Simulation summary

Within WC, D022 Mn₃Ge (remark: not the ground state) is found to have a mean density of states in a window of roughly ±0.2 eV centred on EF of 0.725 states/eV per atom, an average vF of 2.453 10⁵ m/s, a spin polarization around the Fermi energy of -15.05 % and a maximum local spin moment of 2.041 μ_B. Measurements on it find an ordered moment of 3.3 μB (D0_22, for Mn, 298 K, composition Mn3.4Ge, site I, alternative solution).
RuAu₃ (Cmmm, no. 65) (cell parameters taken from RuRh₃) was studied in r²SCAN, where its mean density of states in a window of roughly ±0.2 eV centred on EF equals 0.748 states/eV per atom, its average vF equals 4.092 10⁵ m/s, its Drude plasma energy ħω_p averaged over directions equals 6.215 eV and its product of resistivity and electron mean free path, averaged over directions equals 7.550 10⁻¹⁶ Ω m².
Ca₃PdGa₃Ge₂ (P-62m, no. 189) ((0001)-plane biaxial strain: +3%) was studied in r²SCAN, where its mean density of states in a window of roughly ±0.2 eV centred on EF equals 0.281 states/eV per atom, its elastic strain energy equals 12.91 meV per atom and its average in-plane stress (σxx + σyy)/2 (tensile > 0) equals 3.327 GPa.
Within HSE06, a TaWN₂(110) slab (Cmc2₁, no. 36) (t_film = 4.1 Å) is found to have a mean density of states in a window of roughly ±0.2 eV centred on EF of 0.343 states/eV per atom.
MoIr3 (P63/mmc) (-1.5% biaxial strain in the (0001) plane) was studied in PBEsol (remark: doubtful: the average over energy may be far from the value at the Fermi level itself, and can even change the other way), where its mean density of states in a window of roughly ±0.2 eV centred on EF equals 0.568 states/eV per atom.
Within MVS, CoPd5 (P-6m2) (+0.8% biaxial strain in the (0001) plane) is found to have a mean density of states in a window of roughly ±0.2 eV centred on EF of 1.130 states/eV per atom, a spin polarization around the Fermi energy of -72.17 % and a maximum local spin moment of 2.252 μ_B.
Pt₆Zn₂N (P4/mmm, no. 123) (cell parameters taken from Ni₆Zn₂N) was studied in HSE06, where its mean density of states in a window of roughly ±0.2 eV centred on EF equals 0.226 states/eV per atom.
CuInSb (P21/m) was studied in HSE06, where its mean density of states in a window of roughly ±0.2 eV centred on EF equals 0.340 states/eV per atom.
YZn₄Ga₂ (Cmmm, no. 65) was studied in MGGAC, where its mean density of states in a window of roughly ±0.2 eV centred on EF equals 0.281 states/eV per atom.
Within r²SCAN, PtPdNi₂Si₂ (P4mm, no. 99) (uniaxial [001] strain of -0.8%) is found to have a mean density of states in a window of roughly ±0.2 eV centred on EF of 0.142 states/eV per atom, a Drude plasma energy ħω_p averaged over directions of 3.678 eV, a Drude ħω_p (ab-plane component) of 3.838 eV, a Drude ħω_p (c-axis component) of 3.334 eV, a product of resistivity and electron mean free path, averaged over directions of 27.35 10⁻¹⁶ Ω m² and a basal-plane ρλ of 25.05 10⁻¹⁶ Ω m².
Within LDA, Zr₈MnNi (C2/m, no. 12) (uniaxial [010] strain of -1.5%) is found to have a mean density of states in a window of roughly ±0.2 eV centred on EF of 1.221 states/eV per atom.
Cu3Ag (I4/mmm) (on the lattice of Pd3Ag) was studied in HSE06, where its mean density of states in a window of roughly ±0.2 eV centred on EF equals 0.246 states/eV per atom and its average vF equals 13.66 10⁵ m/s.
Within r2SCAN+SOC, a Sc₅Ru₄Au(110) slab (P4/mmm, no. 123) (t_film = 6.8 Å) is found to have a mean density of states in a window of roughly ±0.2 eV centred on EF of 0.926 states/eV per atom.
AuSn2 (R-3m) (+2.25% shear strain between [11-20] and [0001]) was studied in optB88-vdW, where its mean density of states in a window of roughly ±0.2 eV centred on EF equals 0.533 states/eV per atom, its average vF equals 9.018 10⁵ m/s, its elastic strain energy equals -0.006 meV per atom and its shear stress τ equals 0.120 GPa.
Within r²SCAN, Ta₃MgN (Cmcm, no. 63) is found to have a mean density of states in a window of roughly ±0.2 eV centred on EF of 0.301 states/eV per atom.
Within rVV10, Zr₃TaN₄ (Pmm2, no. 25) is found to have a mean density of states in a window of roughly ±0.2 eV centred on EF of 0.359 states/eV per atom.
Within PBEsol, BaLa₃Pd (Pm-3m, no. 221) (cell parameters taken from BaSr₃Pd) is found to have a mean density of states in a window of roughly ±0.2 eV centred on EF of 2.425 states/eV per atom.
TaMo4 (I4/m) (+3.6% biaxial strain in the (001) plane, other dimensions held) was studied in r²SCAN, where its mean density of states in a window of roughly ±0.2 eV centred on EF equals 0.478 states/eV per atom, its elastic strain energy equals 73.39 meV per atom and its average in-plane stress (σxx + σyy)/2 (tensile > 0) equals 18.75 GPa.
Within mBEEF, HfTiPd₂W₂ (Imm2, no. 44) (uniaxial [010] strain of +2.25%) is found to have a mean density of states in a window of roughly ±0.2 eV centred on EF of 1.049 states/eV per atom, an elastic strain energy of 7.054 meV per atom and a uniaxial stress (+ tensile, − compressive) of 5.463 GPa.
Within PBEsol, Ru2CuAl3 (Cmmm) is found to have a mean density of states in a window of roughly ±0.2 eV centred on EF of 0.317 states/eV per atom.
Lu₃As₂Se (P-3m1, no. 164) was studied in HSE06, where its mean density of states in a window of roughly ±0.2 eV centred on EF equals 0.200 states/eV per atom.
Within LDA, 211 MAX phase V₂AlC ((11-20)-plane biaxial strain: -0.5%) is found to have a mean density of states in a window of roughly ±0.2 eV centred on EF of 0.535 states/eV per atom, an elastic strain energy of 0.798 meV per atom and an average in-plane stress (σxx + σyy)/2 (tensile > 0) of -2.183 GPa.
Within PBEsol, BeCuGe₂As₄ (I-42m, no. 121) is found to have a mean density of states in a window of roughly ±0.2 eV centred on EF of 0.393 states/eV per atom.
Within HISS, CuAuBiSn₂ (P3m1, no. 156) is found to have a mean density of states in a window of roughly ±0.2 eV centred on EF of 0.355 states/eV per atom.
a Sc₂Pd₂Sn(0001) slab (R-3m, no. 166) (t_film = 14.7 Å) was studied in LDA, where its mean density of states in a window of roughly ±0.2 eV centred on EF equals 0.634 states/eV per atom.
Au₅Zn₄Ge (P4/mmm, no. 123) was studied in vdW-DF3-opt2, where its mean density of states in a window of roughly ±0.2 eV centred on EF equals 0.236 states/eV per atom.
Within mBEEF, MgScIrNi (F-43m) (on the lattice of MgScIrRh) is found to have a mean density of states in a window of roughly ±0.2 eV centred on EF of 0.348 states/eV per atom, an average vF of 5.138 10⁵ m/s, a spin polarization around the Fermi energy of 4.03 % and a maximum local spin moment of 0.493 μ_B.
Within vdW-DF-C09, TiNb₄C₄ (I4/m, no. 87) is found to have a mean density of states in a window of roughly ±0.2 eV centred on EF of 0.481 states/eV per atom.
Within PBEsol, RuNi₂Ga₃ (P4/mmm, no. 123) is found to have a mean density of states in a window of roughly ±0.2 eV centred on EF of 0.394 states/eV per atom, a shear modulus (VRH average) of 76.56 GPa, a Hill-averaged Young's modulus of 202.4 GPa, a C11 of 254.4 GPa, a C12 of 163.0 GPa and a C13 of 142.9 GPa.
Within HISS, Ti3C2 (R3m) is found to have a mean density of states in a window of roughly ±0.2 eV centred on EF of 0.401 states/eV per atom.
Within r2SCAN+rVV10, CuIr2 (P-3m1) is found to have a mean density of states in a window of roughly ±0.2 eV centred on EF of 0.685 states/eV per atom and an average vF of 5.932 10⁵ m/s.
Within r²SCAN, HfPd₂In (P4/mmm, no. 123) ((001)-plane biaxial strain: +0.8%) is found to have a mean density of states in a window of roughly ±0.2 eV centred on EF of 0.478 states/eV per atom, an average vF of 4.224 10⁵ m/s, an elastic strain energy of 1.446 meV per atom and an average in-plane stress (σxx + σyy)/2 (tensile > 0) of 1.579 GPa.